monoclinic aluminum niobate, uniaxial strain ε = -1.5% along [010] by PBEsol => lowest q = 0 optical phonon frequency ν_opt (minus sign if imaginary) 126.1 cm^-1, orientationally averaged electronic relative permittivity ε_r,∞ 4.183, n_avg (long-wavelength limit, mean over directions) 2.045
monoclinic Ga3Ag7 (#12) by r2SCAN => shear modulus 21.0 GPa, Young's modulus (Y) 58.6 GPa, Poisson's ratio (μ) 0.40, mass density 9.48 g/cm^3, bulk modulus B 95.0 GPa, universal anisotropy index A^U 3.4